Computed values

Formula & Space group & Theory & Average distance between each S atom and its closest neighbour [Å] & Average distance between each Se atom and its closest neighbour [Å] \\
\hline
FrTl2NbSe3S & Cm, monoclinic & DFT-r2SCAN & 2.261 & 2.420 \\